Computed values

monoclinic Ag₂SiTe₃ (Cc, monoclinic)
functional: r2SCAN and r2SCAN+rVV10
remark: signs depend on the cell's orientation
Pockels coefficient r51: -6.06 pm/V
Pockels coefficient r33: 1.10 pm/V
Pockels coefficient r31: -0.92 pm/V
Pockels coefficient r53: 0.71 pm/V

orthorhombic Ba₂CdSe₃ (Pnma, orthorhombic)
functional: r2SCAN+rVV10
E_form: -1.87 eV per atom

orthorhombic Ba₄PtCu₃ (Pmm2, orthorhombic)
functional: r²SCAN
volume-normalized absorption cross section of a small nanosphere in water (400–700 nm): 25 μm²/μm³
volume-normalized absorption cross section of a small nanosphere in water (700–1350 nm): 8.4 μm²/μm³

tetragonal La₃BiO₂ (I4/mmm, tetragonal)
functional: r²SCAN
E_form: -2.42 eV per atom